Computed values

In4Hf3PbTe4 in Pm was studied in r2SCAN+D3(BJ), where its mean bond length between the Hf site and its 4 nearest neighbours equals 3.013 Å.